First-principles data

Calculations on BeHfN₂ [P3m1, #156] with r2SCAN meta-GGA yield a density of 8.61 g/cm³, an energy above competing phases of 154 meV/atom and a cohesive energy of 6.38 eV/atom. With r2SCAN meta-GGA, we obtain for Sc2ZrGa3 [Cmmm] a density of 5.77 g/cm³. With DFT (PBEsol), we obtain for NaPb₂ [P3̄m1, #164] a density of 8.41 g/cm³, an energy above competing phases of 19 meV/atom and a states at Fermi level of 0.30 per eV per atom. With r2SCAN meta-GGA, we obtain for AlVO₄ [I4̄3d, #220] a density of 2.18 g/cm³, an energy above competing phases of 42 meV/atom and a cohesive energy of 6.09 eV/atom. With r2SCAN meta-GGA, we obtain for SrLi₂SiTe₄ [I222, #23] a density of 4.386 g/cm³, a mean distance to the nearest neighbour of 2.713 Å, a lattice constant a of 7.479 Å, a lattice constant b of 7.479 Å, a lattice constant c of 8.664 Å and a mean distance from the Li site to its 5 nearest neighbours of 3.108 Å. With r2SCAN meta-GGA, we obtain for La₄Cu₃Au [Pmm2, #25] a density of 7.58 g/cm³. Calculations on Co₆Ni₅Te₂ [P4mm, #99] with r2SCAN meta-GGA yield a density of 8.79 g/cm³, a cohesive energy of 4.33 eV/atom and a states at Fermi level of 0.59 per eV per atom. With r2SCAN meta-GGA, we obtain for Ag₇V₈O₂₄ [Pm, #6] a density of 5.22 g/cm³, an energy above competing phases of 21 meV/atom, a cohesive energy of 5.09 eV/atom and a states at Fermi level of 0.14 per eV per atom. With r2SCAN meta-GGA, we obtain for FeNiPd2 [P4/mmm] a density of 10.23 g/cm³, an energy above competing phases of 38 meV/atom, a cohesive energy of 4.48 eV/atom and a states at Fermi level of 0.67 per eV per atom. Measurements on TlGaSe2 (C2/c) find a density of 6.34 g/cm³ (single crystal, 293 K). With r2SCAN+rVV10, we obtain for TlGaSe2 [Cc] a density of 6.47 g/cm³, an energy above competing phases of -81 meV/atom and a cohesive energy of 3.37 eV/atom. With r2SCAN+rVV10, we obtain for CdInSbTe [Pmm2, #25] a density of 5.68 g/cm³, an energy above competing phases of 56 meV/atom and a cohesive energy of 2.62 eV/atom. With r2SCAN meta-GGA, we obtain for CrZr₃N₆ [Cmc2₁, #36] a density of 5.70 g/cm³, an energy above competing phases of 86 meV/atom and a cohesive energy of 6.28 eV/atom.